Simulation summary

[rev-vdW-DF2] klockmannite copper(II) selenide [P6₃/mmc]: unit-cell volume (Z = 6) = 242.5 Å³
[MS0] zircon scandium vanadate: unit-cell volume = 286.7 Å³, number of atoms in the cell = 24